Computed values

1. ordered W0.25Mo0.75Se0.75Te1.25 (P3m1), +3% biaxial strain in the (0001) plane, other dimensions held: LDA calculated energy gap 0.00 eV
2. a-LaAlO3, F_{O}, mean over sites, Fermi level at the valence band's top, against F2 molecules and O2 molecules: HSE06 (remark: this method failed its lab check; a learned potential made the glass; the carrier often lies away from the defect) ΔEf (charge state 0) 1.04 eV, ΔEf (charge state -1) 5.47 eV
3. RbPCl4 (C2/m): r2SCAN+rVV10 electron effective mass along the b axis 0.93 m_0, conduction-band effective mass at 9° from the normal to the (001) plane 2.1 m_0, me* (9° from [100]) 9.5 m_0
4. SnKRbBr4 (I4mm): r2SCAN+rVV10 E(VB) − E(VB−1) 2.27 eV
5. Zr2VNi4As4 (Pm): r2SCAN volume magnetization μ0M 0.081 T, spin polarization ratio at the Fermi level 62 %
6. In4Au2Yb (P21/m): r2SCAN unscreened plasma frequency 4.25 eV, rms Fermi velocity ⟨v_F²⟩^(1/2) 6.68 ×10⁵ m/s, figure of merit ρ0λ 19.2 ×10⁻¹⁶ Ω m², ωp,min 3.39 eV, maximum plasma frequency 5.20 eV, ρλ product along the best axis 12.6 ×10⁻¹⁶ Ω m²
7. RhLiF6 (R-3): r2SCAN lithium phonon band centre 298 1/cm, rhodium phonon band centre 289 1/cm, fluorine phonon band centre 310 1/cm
8. Fe6Ge2N (P4/mmm): r2SCAN unscreened Drude plasma energy 2.69 eV, unscreened plasma energy (minimum over polarisation directions) 2.23 eV, position of the lowest plasmon resonance 17.79 eV, plasmonic figure of merit −ε′/ε″ at 633 nm 0.07, fraction of incident sunlight absorbed by an opaque specimen 42 %, T_vis of a 10 nm film 22 %
9. Ga6Fe6Hf (Immm): r2SCAN unscreened plasma frequency 2.93 eV, rms Fermi velocity ⟨v_F²⟩^(1/2) 3.59 ×10⁵ m/s, figure of merit ρ0λ 22.8 ×10⁻¹⁶ Ω m², ωp,min 2.65 eV, maximum plasma frequency 3.29 eV, ρλ product along the best axis 21.1 ×10⁻¹⁶ Ω m²
10. Cu2RhMg3, slab cut parallel to the (110) plane, about 9 Å thick, with Zn for the outermost Mg: HSEsol calculated energy gap 0.00 eV
11. PbGeTe6 (P4/mmm), +1.6% biaxial strain in the (110) plane: r2SCAN a-axis lattice constant 6.306 Å, length of lattice vector c 6.467 Å, crystallographic density Dx 6.755 g cm⁻³, ⟨dNN⟩ 3.153 Å, shortest Te–neighbor distance in the first coordination shell 3.153 Å, d_max from Te to its first coordination shell 3.234 Å
12. RhW(0 1 1) (Pmma): r2SCAN WF 4.60 eV
13. SnCdAg2S4 (I-42m): r2SCAN+rVV10 formation energy relative to the convex hull 13 meV per atom, cohesive energy 3.36 eV atom⁻¹, crystallographic density Dx 4.94 g cm⁻³, formation energy with SOC -0.430 eV atom⁻¹ [experiment: SnCdAg2S4 (orthorhombic): density = 4.9521 g/cm³ (X-ray density); SnCdAg2S4 (phase not stated): formation enthalpy = -383.3 kJ/mol (298 K)]
14. Ga2Mg3La (Immm): r2SCAN unscreened plasma frequency 2.24 eV, rms Fermi velocity ⟨v_F²⟩^(1/2) 4.70 ×10⁵ m/s, figure of merit ρ0λ 48.4 ×10⁻¹⁶ Ω m², ωp,min 2.08 eV, maximum plasma frequency 2.41 eV, ρλ product along the best axis 43.2 ×10⁻¹⁶ Ω m²
15. RhMgNaH6 (F-43m): r2SCAN formation energy relative to the convex hull 0.0 meV per atom, cohesive energy 2.85 eV atom⁻¹, crystallographic density Dx 3.31 g cm⁻³
16. AuK6Br5 (C2/m): r2SCAN+rVV10 calculated direct band gap with SOC 4.20 eV
17. Ta6CN (P-31c): r2SCAN crystallographic density Dx 15.5 g cm⁻³
18. Pt5Sr2B2 (P4/mmm): LDA bulk elastic modulus 84 GPa
19. Cu2BaSiTe4 (I222): HSE06 + spin-orbit coupling undoped Seebeck coefficient at 300 K -171 μV K⁻¹, undoped Seebeck coefficient at 600 K -92 μV K⁻¹, undoped Seebeck coefficient at 900 K -71 μV K⁻¹
20. ZnIn14Sn (P4/mmm): r2SCAN unscreened Drude plasma energy 8.93 eV, unscreened plasma energy (minimum over polarisation directions) 8.28 eV, position of the lowest plasmon resonance 11.17 eV, plasmonic figure of merit −ε′/ε″ at 633 nm 2.5, fraction of incident sunlight absorbed by an opaque specimen 10 %, T_vis of a 10 nm film 14 %
21. AlInMgY (Pmmm): r2SCAN G 51.7 GPa, Young's modulus (Y) 122 GPa, ν 0.18, crystallographic density Dx 4.73 g cm⁻³, bulk modulus (K) 62.5 GPa, universal anisotropy index A^U 0.13
22. rubidium platinocyanide (Rb2Pt(CN)4) (Imma), H_{i}: r2SCAN with HSE06 band edges trap level Et − Ev (+1/0) 2.14 eV, donor ionization energy (+1/0) 1.35 eV, acceptor ionization energy (0/-1) 2.97 eV, trap depth Ec − Et (0/-1) 0.51 eV
23. GaPtZr (P63/mmc), +1.5% uniaxial strain along [11-20]: SOGGA min. optical phonon freq. at Γ (imag. as negative) 72.74 1/cm
24. GdBa2SbO6 double perovskite: r2SCAN min. optical phonon freq. at Γ (imag. as negative) -59.63 1/cm